First-principles data

triclinic NaLi₃Mo₆Se₈ in P1; r²SCAN; unit cell volume: 346.3 Å³; number of formula units Z: 1
rhombohedral Li₂SbNbO₆ in R-3; MACE-MPA-0 (machine-learned potential); unit cell volume (hexagonal axes): 329.9 Å³; number of atoms in the cell: 30
Mn2P in I4/mcm; MACE-MPA-0 (machine-learned potential); unit cell volume (Z = 4): 131.1 Å³; volume per atom: 10.93 Å³
orthorhombic LaTaN₂O in Fmmm; GGA-PBEsol; unit cell volume (Z = 8): 516.9 Å³
BaCu2O2 in I41/amd; GGA-PBEsol; unit cell volume (20 atoms): 322.4 Å³
Hf3Zr3CoIn2 in P-62m; MACE-MPA-0 (machine-learned potential); unit cell volume (9 atoms): 189.9 Å³; volume per atom: 21.10 Å³
double perovskite Cs₂AgInF₆; DFT-LDA; unit cell volume: 687.5 Å³; number of formula units Z: 4
triclinic CrPt₇ in P-1; r²SCAN; unit cell volume (Z = 1): 120.5 Å³; volume per atom: 15.06 Å³